formula	symmetry	case	method	remark	result
Ti2RhZn	P4/mmm, No. 123	-	DFT-r2SCAN	-	average Bader volume per Ti atom 10.6 Å^3; average Bader volume per Rh atom 21.0 Å^3; average Bader volume per Zn atom 17.8 Å^3
C6H18B3Cl6N3Si3	R3c	-	DD-RSH-CAM	-	calculated energy band gap 8.9 eV
RuCoCu2Al4	P4mm	Zn substituting for Al (next to 6 Al, 4 Co and 4 Cu), 1 in 16	DFT-PBEsol	-	ΔE_sub 0.8 eV
Gd2RuSi2	C2/m, No. 12	-	DFT-r2SCAN	-	minimum ruthenium–silicon bond distance d_min 2.38 angstrom; minimum gadolinium–silicon bond distance d_min 2.94 angstrom
Mg2MnCl6	-	neutral point defect Mg_{Cl} (next to 2 Mg and 1 Mn) in a sheet, 27-atom cell	DFT-PBEsol	doubtful	electron affinity (EA) 4.2 eV
Ba2Rh3AgSn4	P-4m2	-	DFT-r2SCAN	-	spectral width of the indefinite-permittivity range 0.00 eV; mean imaginary part of the interband dielectric function from 800 to 2500 nm 34
Mn0.75Cd0.25Se	F-43m, No. 216	random mixed crystal	DFT-HSE06	-	calculated energy band gap 2.7 eV
YMgCuAu	F-43m, No. 216	-	DFT-r2SCAN	-	formation energy -0.5 eV per atom